First-principles data

## SnHCl3 (space group P21/c)
r2SCAN+rVV10 results
mean Bader basin volume (Sn): 26.0 Å³
mean Bader basin volume (H): 4.0 Å³
mean Bader basin volume (Cl): 32.3 Å³

## tetragonal Li<sub>2</sub>CsCl<sub>3</sub> (space group #115)
GGA-PBEsol results
highest zone-centre vibration of the computed cell: 394.9 cm⁻¹

## rhombohedral Fe<sub>3</sub>Ti<sub>2</sub>Sb<sub>2</sub> (space group #160), at a temperature of 600 K
r²SCAN results
frequency below which heat is carried in 100 nm grains (50%): 89 cm-1
frequency below which heat is carried in 100 nm grains (90%): 203 cm-1

## tetragonal Ga<sub>3</sub>AuAg<sub>4</sub>Sr<sub>2</sub> (space group #115)
r²SCAN results
colour CIELAB (L*): 88
colour CIELAB (a*): -1
colour CIELAB (b*): 5
colour CIELAB (C*): 5

## BiSc3Te2 (space group Immm)
r²SCAN results
volume: 26.0 Å³/atom

## Tl2Ba2GeSe5 (space group P21)
r²SCAN results
density: 5.93 g/cm³
energy above competing phases: 10 meV/atom
cohesive energy: 3.72 eV/atom

## C4H12O10Sr (space group P-1)
r2SCAN+rVV10 results
elastic constant (C45): -2.6 GPa
elastic constant (C46): 4.8 GPa
elastic constant (C56): -3.3 GPa

## rhombohedral RbHoO<sub>2</sub>(0001) on a tetragonal tin dioxide (101) substrate
r2SCAN+rVV10 results
work of separation: 0.632 J/m²
shortest distance across: 2.97 Å
interface dipole: -4.18 eV

## tetragonal Rb<sub>4</sub>OBr<sub>2</sub> (space group #139)
r2SCAN + spin-orbit coupling results
remark: The undoped crystal's own electrons and holes change the coefficient by 10 μV/K or more up to 10¹⁹ per cm³ at 900 K, and the second set's often at heavier doping and lower temperature too. Those values hang on the gap, and on giving electrons and holes the same relaxation time. r2SCAN usually makes a gap too narrow. HSE06 gives these bands a gap of 1.70 eV
undoped conductivity over relaxation time (a, 600 K): 0.0016 ×10¹⁸ per Ω m s
undoped conductivity over relaxation time (a, 900 K): 0.053 ×10¹⁸ per Ω m s
undoped conductivity over relaxation time (c, 600 K): 0.0010 ×10¹⁸ per Ω m s
undoped conductivity over relaxation time (c, 900 K): 0.032 ×10¹⁸ per Ω m s

## monoclinic MnMgCa<sub>2</sub>Se<sub>4</sub> (space group #10)
r²SCAN results
remark: without LO-TO splitting
highest zone-center phonon: 274 cm-1

## Ni3FeSe4 (space group P-43m)
r²SCAN results
mean Bader basin volume (Ni): 13.3 Å³
mean Bader basin volume (Fe): 11.0 Å³
mean Bader basin volume (Se): 26.1 Å³

## MoGeBi (space group C2/m), no spin
r2SCAN+rVV10 results
theoretical band gap: 0.00 eV